Computed values

D019 Ti3Ga in P63/mmc, no. 194 was studied in r2SCAN, where its unit cell volume (Z = 2) equals 129.2 Å³. Li2MnSnSe4 in I-4, no. 82 was studied in PBEsol, where its unit cell volume equals 396.1 Å³ and its number of atoms in the cell equals 16. Within PBEsol, RbMgIrCl6 in P312 is found to have a unit cell volume (9 atoms) of 249.5 Å³. Ag2PbO2 in C2/c, no. 15 was studied in SCAN, where its unit cell volume equals 347.3 Å³ and its number of formula units Z equals 4.